At the r²SCAN+U level, ReCrF₆ (No. 2) shows a unit cell volume of 108.5 Å³, a number of formula units Z of 1 and a volume per atom of 13.56 Å³. At the HSE06 hybrid DFT level, beta-Lu₂Si₂O₇ shows a unit cell volume (Z = 2) of 277.6 Å³. According to r²SCAN+rVV10, Er₂PmK₃Te₆ (No. 12) has a unit cell volume (Z = 2) of 839.5 Å³. At the r2SCAN meta-GGA level, SnGa₂Ca₈ (No. 12) shows a unit cell volume (22 atoms) of 693.9 Å³.